{"formula": "sodium hexafluorozirconate (Na₂ZrF₆)", "sg": "P-31m, #162", "xc": "MS-B86bl", "conventional cell volume (9 atoms) [Å³]": 134.6, "volume per atom [Å³]": 14.96}
{"formula": "MoO3·H2O", "sg": "Cmcm", "xc": "r2SCAN+rVV10", "conventional cell volume (28 atoms) [Å³]": 299.9, "volume per atom [Å³]": 10.71}
{"formula": "bismuth oxytelluride (Bi₂O₂Te)", "sg": "I4/mmm, #139", "xc": "PET-OMAD-S (machine-learned potential)", "conventional cell volume [Å³]": 198.4, "number of formula units Z": 2}
{"formula": "SiH₃I", "sg": "Pmn2₁, #31", "xc": "rVV10", "conventional cell volume (Z = 2) [Å³]": 191.6}